DFT results

Crystal & Space group & Method & Result \\
\hline
SrRh$_{3}$Zn$_{2}$ & P6/mmm, hexagonal & r2SCAN & volume of the conventional unit cell 104.3 Å³; number of formula units Z 1 \\
TiTa$_{6}$Rh & Amm2, orthorhombic & r2SCAN & volume of the conventional unit cell (16 atoms) 275.2 Å³ \\
NbSSe & R3m & optB88-vdW & volume of the conventional unit cell (hexagonal axes, Z = 3) 189.4 Å³ \\
ordered CuCl$_{0.5}$Br$_{0.5}$ & P3m1, trigonal & GFN1-xTB (tight binding) & volume of the conventional unit cell 271.4 Å³; number of atoms in the cell 12; volume per atom 22.62 Å³ \\
Ag$_{3}$VS$_{3}$Se & R3m, rhombohedral & r²SCANh+SOC & volume of the conventional unit cell (hexagonal axes) 662.0 Å³; number of atoms in the cell 24 \\
AuIrS$_{2}$ & P2/c, monoclinic & r2SCAN & volume of the conventional unit cell (8 atoms) 149.4 Å³ \\
FeN$_{4}$ & P$\bar{1}$, triclinic & r2SCAN & volume of the conventional unit cell (Z = 1) 37.28 Å³; volume per atom 7.455 Å³ \\
Sn7STe6 & R-3m & r²SCANh & volume of the conventional unit cell (hexagonal axes) 1301 Å³; number of atoms in the cell 42 \\
MgPd$_{2}$As & Cmcm, orthorhombic & PBEsol & volume of the conventional unit cell (16 atoms) 256.8 Å³; volume per atom 16.05 Å³ \\
Pd$_{6}$NiSn & P4/mmm, tetragonal & r2SCAN & volume of the conventional unit cell 120.1 Å³; number of formula units Z 1 \\
Hf3HgB4 & P-6m2 & r2SCAN & volume of the conventional unit cell (8 atoms) 102.0 Å³ \\
WCo$_{2}$Ni & I4/mmm, tetragonal & r2SCAN & volume of the conventional unit cell (8 atoms) 91.29 Å³ \\
SrCd2Sb2 & P-3m1 & PET-OMAD-S (machine-learned potential) & volume of the conventional unit cell 147.8 Å³; number of formula units Z 1; volume per atom 29.55 Å³ \\
ScNi & Pm$\bar{3}$m, cubic & PBEsol & volume of the conventional unit cell 30.49 Å³; number of formula units Z 1 \\
Pt$_{2}$Zn$_{4}$AlSi & P$\bar{6}$m2, hexagonal & SevenNet-l3i5 (machine-learned potential) & volume of the conventional unit cell (Z = 1) 125.4 Å³ \\
ScSbS$_{3}$ & Pnma, orthorhombic & r2SCAN & volume of the conventional unit cell 473.4 Å³; number of formula units Z 4; volume per atom 23.67 Å³ \\
K$_{2}$AuSb & Cmcm, orthorhombic & r²SCAN+rVV10 & volume of the conventional unit cell 527.5 Å³; number of atoms in the cell 16 \\
Mn$_{2}$Mo$_{3}$O$_{8}$ & P6$_{3}$mc, hexagonal & vdW-DF-cx & volume of the conventional unit cell 292.0 Å³; number of atoms in the cell 26 \\
Pb2Be4S3Se3 & P3m1 & HSE06 & volume of the conventional unit cell 253.4 Å³; number of formula units Z 1; volume per atom 21.12 Å³ \\
wurtzite InSb & P6$_{3}$mc, hexagonal & LDA & volume of the conventional unit cell (Z = 2) 134.9 Å³ \\
ZrTi$_{2}$Ni$_{3}$Si$_{3}$ & P3m1, trigonal & MACE-MPA-0 (machine-learned potential) & volume of the conventional unit cell (9 atoms) 135.8 Å³; volume per atom 15.09 Å³ \\
ordered Mg$_{0.25}$Cd$_{0.75}$S$_{0.25}$Se$_{0.75}$ & R3m, rhombohedral & PBEsol & volume of the conventional unit cell (hexagonal axes) 643.7 Å³; number of atoms in the cell 24 \\
NiAgCu6 & P2/m & PBEsol & volume of the conventional unit cell (8 atoms) 95.25 Å³ \\
LaBiAl$_{2}$O$_{6}$ & P4/mmm, tetragonal & SevenNet-0 (machine-learned potential) & volume of the conventional unit cell (10 atoms) 109.4 Å³ \\
Zn$_{5}$HgSe$_{6}$ & P1, triclinic & r2SCAN & volume of the conventional unit cell 258.4 Å³; number of formula units Z 1 \\
FeTiF$_{7}$ & Imma, orthorhombic & r²SCAN+U & volume of the conventional unit cell 522.7 Å³; number of formula units Z 4; volume per atom 14.52 Å³ \\
TiCrCo$_{2}$ & Fm$\bar{3}$m, cubic & PBE & volume of the conventional unit cell (16 atoms) 200.0 Å³; volume per atom 12.50 Å³ \\
ordered Cd$_{0.4}$Hg$_{0.4}$Zn$_{0.2}$Te & Cm, monoclinic & Stillinger-Weber (force field) & volume of the conventional unit cell (20 atoms) 653.3 Å³; volume per atom 32.67 Å³ \\
MgTiN$_{2}$ & R$\bar{3}$m, rhombohedral & PET-OMAD-S (machine-learned potential) & volume of the conventional unit cell (hexagonal axes, 12 atoms) 116.2 Å³ \\
Hf$_{4}$N & Pm$\bar{3}$m, cubic & r2SCAN & volume of the conventional unit cell (Z = 1) 91.03 Å³ \\
Ge$_{9}$O$_{3}$N$_{10}$ & P2$_{1}$/m, monoclinic & r2SCAN & volume of the conventional unit cell 613.8 Å³; number of formula units Z 2; volume per atom 13.95 Å³ \\
KNaCr2F6 & Pc & PBE & volume of the conventional unit cell 288.0 Å³; number of formula units Z 2 \\